First-principles data

1. BiTa₆O₁₀(AsO₄)₅ [P-4], (001) face: HSE06, as a correction to r²SCAN+rVV10 surface IP (HSE06) 10.73 eV, E_vac − E_CBM (HSE06, most stable face) 7.67 eV
2. CdGaSbTe [Pmn21], (100) surface, against: TiO2: HSE06, as a correction to r²SCAN+rVV10 surface IP (HSE06) 5.14 eV, surface HSE06 electron affinity 3.89 eV